Calculated properties

When Pb$_{5}$S$_{3}$Te$_{3}$Zn in P3m1, trigonal is calculated with SevenNet-l3i5 (machine-learned potential), the unit cell volume (12 atoms) is 359.5 Å³.